First-principles data

## ferroelectric LiTaO₃ (R3c, no. 161), Rh on the Ta site (Rh_Ta), 1 out of 8
DFT (PBEsol) results
substitution energy E_sub: 9.04 eV

## SrAgTeF (P4/nmm, no. 129), P on the Te site (P_Te), 1 out of 8
DFT (PBEsol) results
substitution energy E_sub: 1.18 eV